First-principles data

In₃S₂Sb [Pmn2₁], 121Sb Mössbauer spectrum by r²SCAN+rVV10 -> isomer shift at Sb nuclei (InSb standard) -0.56 mm/s, Sb quadrupole interaction eQV_zz -5.71 mm/s, Vzz(Sb) 13.0 ×10²¹ V/m², asymmetry parameter of the electric field gradient at Sb 0.00
intermetallic CaAg₂Zn₁₀ [Fmmm] by r²SCAN -> ωp 6.01 eV, rms band velocity at the Fermi level 8.19 ×10⁵ m/s, product of electrical resistivity ρ and carrier mean free path λ 12.2 ×10⁻¹⁶ Ω m², minimum plasma frequency 5.59 eV, highest plasma frequency ωp in any direction 6.75 eV, product of resistivity and electron mean free path along the most favourable axis 10.6 ×10⁻¹⁶ Ω m²
GdIBr [Pm] by r²SCAN+rVV10 -> net spin moment 0.0 μB per atom
BFe₆Ge₂ [P-62m] by r²SCAN -> maximum local magnetic moment 2.51 Bohr magnetons, μ_0M_s 1.56 T, magnitude of the spin polarization at the Fermi level 72 %, energy of the lowest non-ferromagnetic order relative to the ferromagnetic state 38 meV per magnetic atom
CuV₃O₈ (copper vanadium oxide) [P-1] by r²SCAN -> second-order elastic constant C45 11.0 GPa, second-order elastic constant C46 -5.9 GPa, second-order elastic constant C56 -8.6 GPa
MgZr₃C₂ (magnesium zirconium carbide) [P6₃/mmc] by r²SCAN -> unit cell dimension a 3.345 Å, c-axis length 21.29 Å
Dy₇AlS₅ (dysprosium aluminum sulfide) [C2/m] by r²SCAN -> atomic volume 23 Å3/atom
intermetallic AgCuAl₂ [I-4m2], in the AgCuZn₂ lattice by r²SCAN -> bulk resistivity at room temperature 9 μΩ cm
Cu₂S₄SiZn [Pmn2₁] by r²SCAN -> avg. on-site spring constant k of Cu 69 N/m, avg. on-site spring constant k of Zn 102 N/m, avg. on-site spring constant k of Si 281 N/m, avg. on-site spring constant k of S 176 N/m
Cu₂GeS₂Se₂Zn [Pmn2₁], F_{S} defect, 2a site (0, 0.34, 0.11), most favorable growth conditions for the defect by r²SCAN with HSE06 band edges -> formation energy (charge +1, Fermi level at VBM) 0.89 eV, formation energy (charge 0, Fermi level at VBM) 1.74 eV, formation energy (charge -1, Fermi level at VBM) 2.35 eV
intermetallic ScNbNi₂Sn₂ [R3m] by r²SCAN -> calculated band-gap energy 0.5 eV
Y₄C₃ (yttrium carbide) [I-43d] by r²SCAN -> largest ωLO among the polar modes 583 cm^-1
monoclinic InNbO₄, holes by HSE06 + SOC -> thermopower at 300 K for a doping level of 1e+18 cm⁻³ 676 uV/K, thermopower at 300 K for a doping level of 1e+19 cm⁻³ 478 uV/K, thermopower at 300 K for a doping level of 1e+20 cm⁻³ 289 uV/K, thermopower at 300 K for a doping level of 1e+21 cm⁻³ 148 uV/K
CsTmZnTe₃ (cesium thulium zinc telluride) [Cmcm] by vdW-DF2 -> formation enthalpy -1.1 eV per atom
intermetallic Sc₃Ni₂ [R-3] by r²SCAN -> ρλ figure of merit along the worst transport axis 26.3 ×10⁻¹⁶ Ω m²
NiPtAg4Cu10 [Pm], +1.5% uniaxial strain along [001] by r²SCAN -> calculated band-gap energy 0.0 eV